Rh3GeBi2 [Cmc2_1, orthorhombic] by r²SCAN → energy of formation -0.31 eV per atom
ZrNb3Fe8 [P3m1, trigonal] by GGA-PBEsol → energy of formation -0.19 eV per atom
Cs2Al2BiAsH2 [P3m1], 1 + 1 superlattice by GGA-PBEsol → energy of formation -0.33 eV per atom
In3GaTe4 [P6_3/mmc, hexagonal] by r2SCAN+rVV10 → energy of formation -0.42 eV per atom
Na2HgPdF6 [P1] by r²SCAN → energy of formation -2.07 eV per atom
MnFe [P6mm] by rev-vdW-DF2 (remark: doubtful: it includes the strain energy of another functional's geometry) → energy of formation 0.48 eV per atom
Ba2CmMoO6 [P-1] by r2SCAN+U → energy of formation -2.97 eV per atom
VZnSn4 [P4/mcc, tetragonal] by r²SCAN → energy of formation 0.10 eV per atom